| crystal | symmetry | case | method | remark | result |
|---|---|---|---|---|---|
| AgHf4N3 | R-3m | - | DFT (r2SCAN) | - | reflection dip wavelength λ_dip 510 nm; reflectance at the dip 58 % |
| BaLu2O4 | Pnma | electrons | HSE06 + SOC | - | thermopower S with 1e+18 carriers/cm³ at 600 K -531 μV K⁻¹; thermopower S with 1e+19 carriers/cm³ at 600 K -334 μV K⁻¹; thermopower S with 1e+20 carriers/cm³ at 600 K -153 μV K⁻¹; thermopower S with 1e+21 carriers/cm³ at 600 K -40 μV K⁻¹ |
| double perovskite Ca2CoWO6 | - | (001)-oriented surface, terminated by half a plane of Ca2O2 over 2 O, from the bulk band edges | hybrid DFT (HSE06) | - | surface EA 0.78 eV |
| Y8S7 | Fm-3m | - | DFT (r2SCAN) | - | mean Bader atomic volume of yttrium 17.9 Å³; mean Bader atomic volume of sulfur 27.1 Å³ |
| LaYInGa | P4mm | - | DFT (r2SCAN) | - | CIELAB lightness 83; a* coordinate in CIELAB color space -1; CIELAB b* 2; C*ab 2 |
| Ag2SnTe3 | Cc | - | r2SCAN+rVV10 | - | V/N 32.8 Å3/atom |
| CaMg2Al2N4 | Cm | - | DFT (r2SCAN) | - | modulus of rigidity (G) 82.1 GPa; Young's modulus 206 GPa; Poisson ratio 0.25; density 3.07 g/cm^3; bulk modulus (K) 139 GPa; AU 0.36 |
| Zr6O11 | Pmm2 | holes | r2SCAN + SOC | The undoped crystal's own electrons and holes change the coefficient by 10 μV/K or more up to 10¹⁸ per cm³ at 600 K and up to 10¹⁹ at 900 K, and the second set's often at heavier doping and lower temperature too. Those values hang on the gap, and on giving electrons and holes the same relaxation time. r2SCAN usually makes a gap too narrow. HSE06 gives these bands a gap of 1.15 eV | thermopower S with 1e+18 carriers/cm³ at 900 K 35 μV K⁻¹; thermopower S with 1e+19 carriers/cm³ at 900 K 292 μV K⁻¹; thermopower S with 1e+20 carriers/cm³ at 900 K 283 μV K⁻¹; thermopower S with 1e+21 carriers/cm³ at 900 K 124 μV K⁻¹ |
| SrSbAsO6 | P312 | - | DFT (r2SCAN) | signs depend on the cell's orientation | electronic contribution to the electro-optic coefficient r22 -0.43 pm/V; electronic contribution to the electro-optic coefficient r41 0.00 pm/V |
| Ba2Cu2PaSe5 | C2/m | - | r2SCAN+rVV10 | - | mean Bader atomic volume of barium 26.6 Å³; mean Bader atomic volume of copper 14.5 Å³; mean Bader atomic volume of protactinium 21.0 Å³; mean Bader atomic volume of selenium 31.3 Å³ |
| Ag0.875Cu0.125AlS2 | I-42d | random alloy | DFT (r2SCAN) | - | mixing enthalpy ΔH_mix 5.9 meV per atom; ΔH_mix/[x(1 − x)] 0.214 eV per shared site; density 3.85 g/cm^3; relative volume of mixing ΔV_mix/V_Vegard -0.1 % |
| tetragonal CuMnAs(001)/cubic NaBr(100) interface | - | - | r2SCAN+rVV10 | - | closest atomic contact across the interface 2.95 Å; interface dipole (ID) 1.51 eV |
| Tl3MgCd2F9 | P-3m1 | - | DFT (r2SCAN) | - | average Bader charge of Tl 0.88 e; average Bader charge of Mg 1.80 e; average Bader charge of Cd 1.49 e; average Bader charge of F -0.83 e |
| K2MgH4 | I4/mmm | K self-interstitial (K_i), in equilibrium with the host's decomposition products | r2SCAN with HSE06 band edges | - | formation energy with the Fermi level at midgap 1.57 eV |
| C4H8F2O6Pb2S2 | C2/c | - | r2SCAN+rVV10 | - | electron band mass 2.00 m0 |
| LaMnHfO5 | P21 | - | r2SCAN+U | - | V/N 13.2 Å3/atom |
| Rb2W2O7 (rubidium ditungstate) | P21/c | - | DFT (r2SCAN) | - | V/N 15.5 Å3/atom |
| K2Cu2TiTe4 | C222 | - | r2SCAN+rVV10 | - | electron band mass 0.91 m0 |
| K2NiF4-type Sr2HfO4 | - | - | DFT (r2SCAN) | - | modulus of rigidity (G) 77.4 GPa; Young's modulus 195 GPa; Poisson ratio 0.26; density 6.51 g/cm^3; bulk modulus (K) 133 GPa; AU 0.29 |
| Ca0.267Mg0.733CN2 | R-3m | random alloy | hybrid DFT (HSE06) | - | calculated band gap including spin-orbit coupling 5.15 eV; smallest vertical energy gap at the Brillouin-zone points calculated 5.80 eV; calculated band-gap bowing -0.10 eV |
| ZnNiFe4O8 | R3m | evaluated at temperature T = 600 K | r2SCAN+U | - | lattice contribution to the thermal conductivity parallel to a 9.4 W m⁻¹ K⁻¹; lattice thermal conductivity along [010] 9.4 W m⁻¹ K⁻¹; phonon thermal conductivity parallel to c 9.1 W m⁻¹ K⁻¹ |
| PtSiSb | Pbca | at 300 K | DFT (r2SCAN) | - | cubic anharmonic force as a percentage of the harmonic force at classical thermal displacements 15; 4ph percentage of the scattering rate of heat-carrying modes 3; percentage contribution of tunneling to thermal conductivity 1 |
| Ga4SnO8 | C2/m | (010)-oriented surface | HSE06, as a correction to r2SCAN+rVV10 | - | surface IP (HSE06) 8.00 eV; depth of the HSE06 conduction band minimum below the vacuum level 3.90 eV |
| CaTeO4 | P2/c | - | DFT (r2SCAN) | - | hull distance 30 meV per atom; cohesive energy per atom 4.55 eV/atom; density 4.88 g/cm^3; formation energy per atom including spin-orbit coupling -1.921 eV/atom |